First-principles data

r2SCAN+rVV10 gives Li(O2)4(001) in P2/m, no. 10 (terminated by 2 O, with 2 O beneath and, on the other side, terminated by 2 O, with Li beneath) an isotropic part of the mean tensile surface stress of 0.4 N/m.
r²SCAN predicts that Ge3Se2S(001) in C2/m, no. 12 (terminated by a half-occupied layer of Ge, with SeS2 beneath and, on the other side, terminated by a half-occupied layer of Ge, with Ge beneath) has an isotropic part of the mean tensile surface stress of 0.2 N/m.